{"compound": "tetragonal CrWNb2", "space_group": "P4/mmm, tetragonal", "method": "r²SCAN", "mean Bader basin volume (Nb) [Å³]": 15.2, "mean Bader basin volume (W) [Å³]": 19.7, "mean Bader basin volume (Cr) [Å³]": 14.0}